Computed values

Crystal, Symmetry, Theory, Result
CsBaAu₃, Pm-3m, r2SCAN+rVV10, unit cell volume 224.3 Å³; number of formula units Z 1
Mg4IrGe, C2/c, r2SCAN, conventional cell volume 493.7 Å³; number of atoms in the cell 24